Simulation summary

According to DFT-r2SCAN, CoPt$_{2}$ in Immm, #71 has a cell volume of 84.54 Å³, a number of atoms in the cell of 6 and a volume per atom of 14.09 Å³.